Simulation summary

Crystal & Symmetry & Case & Method & Remark & Formation energy [eV per atom] & lab value \\
\hline
magnesium chromium zirconium telluride MgCr2ZrTe5 & P21/m & - & r2SCAN+rVV10 & - & -0.7 & - \\
Zr6C3ON2 & C2/m & - & DFT-r2SCAN & - & -1.7 & - \\
niobium tungsten iron boride Nb2WFe5B2 & P4/mbm & - & DFT-r2SCAN & - & -0.2 & - \\
Na-Li-In compound NaLi2In6 & Immm & - & DFT-r2SCAN & - & -0.2 & - \\
lithium mercury iridium oxide Li2Hg2IrO6 & C2/m & - & DFT-r2SCAN & - & -1.0 & - \\
Ni2Cu5 & C2/c & - & SevenNet-l3i5 (machine-learned potential) & - & 0.0 & - \\
Ba-Pb compound Ba2Pb & P63/mmc & - & DFT-HSE06 & - & -0.6 & Ba2Pb (Pnma): formation enthalpy = -201 kJ/mol \\
strontium rhodium phosphide SrRh4P3 & P4/mmm & - & DFT-r2SCAN & - & -1.0 & - \\
indium gallium aluminum antimonide InGa2AlSb4 & I-42m & - & DFT-PBEsol & - & -0.1 & - \\
KCuS2O8 & C2/m & - & DFT-r2SCAN & - & -1.4 & - \\
actinium zinc vanadium nitride AcZn2VN4 & I-42m & - & DFT-r2SCAN & - & -0.8 & - \\
ScSb3Se4S2 & Pm & - & rVV10 & - & -0.7 & - \\
GaH2(BH4) (gallaborane) & C2/c & - & r2SCAN+rVV10 & - & 0.0 & - \\
Ru-Zn-Ga compound RuZn2Ga & P63/mmc & - & DFT-PBEsol & - & -0.1 & - \\
CoIr4Al5 & P4/mmm & - & DFT-r2SCAN & - & -0.9 & - \\
Zr4N & Cmmm & - & DFT-PBEsol & - & -0.8 & - \\
Sc-Fe-Ag compound Sc5FeAg4 & P4/mmm & - & MS1 & - & -0.3 & - \\
NaBrO3 & P213 & - & revPBE & - & -0.5 & formation enthalpy = -334 kJ/mol (298 K) \\
Sr-Rh-Ga-Sn compound Sr2Rh4Ga3Sn & P-4m2 & - & DFT-r2SCAN & - & -0.7 & - \\
Sc4O3N & I4/mmm & no spin & DFT-r2SCAN & - & -2.9 & - \\
EuSe2 (europium diselenide) & I4/mcm & - & DFT-HSE06 & - & -1.5 & - \\
CO2 & Pbcn & - & GAM & doubtful: it includes the strain energy of another functional's geometry & -1.3 & - \\
Pt2La2SiGe3 & Amm2 & - & DFT-r2SCAN & - & -1.0 & - \\
V-Mo-Mn-Fe compound V2Mo6MnFe & R3m & - & DFT-r2SCAN & - & 0.0 & - \\